PBEsol+SOC predicts that cubic Rh₇V in Fm-3m has a calculated bandgap energy of 0.00 eV.

r²SCAN predicts that hexagonal H₁₄Mg₃Yb₄ in P-62m has a calculated bandgap energy of 0.74 eV.

optB86b-vdW predicts that tetragonal CdNiSi₂Y in I-4m2 has a calculated bandgap energy of 0.00 eV.

r2SCANh gives triclinic Ag₇Cd₄MnS₁₆Si₄ in P1 a calculated bandgap energy of 0.00 eV.

B3PW91 predicts that Be2SeTe in I-42d (+2.25% biaxial strain in the (100) plane, other dimensions held) has a calculated bandgap energy of 3.40 eV.

HSE06 gives monoclinic C₆H₆N₄S₂ in P2₁/c a calculated bandgap energy of 3.62 eV.

HSE06 predicts that monoclinic Al₇BN₈ in Cm has a calculated bandgap energy of 5.08 eV.

r²SCAN predicts that monoclinic B₈CoV in P2₁/c has a calculated bandgap energy of 0.00 eV.

HSE06 gives monoclinic O₆SnTa₂ in C2/m a calculated bandgap energy of 3.32 eV.

r2SCAN+rVV10 gives KNaBr2 in R-3m a calculated bandgap energy of 4.95 eV.

r2SCAN+rVV10 gives monoclinic GeKSTe₂Tl in C2/m a calculated bandgap energy of 1.20 eV.

optPBE-vdW gives tetragonal AuCa₂Mg in P4/mmm a calculated bandgap energy of 0.00 eV.

TASK predicts that orthorhombic As₃Cd₃Ga₂InS₃ in Pmm2 has a calculated bandgap energy of 1.27 eV.

HSE06 gives TlWAsO6 in Ima2 a calculated bandgap energy of 3.68 eV.

evGW0@PBEsol predicts that tetragonal BeCP₂ in I-42d has a calculated bandgap energy of 1.78 eV.

HSE06 gives monoclinic O₇Ti₂Y₂ in C2/m a calculated bandgap energy of 5.66 eV.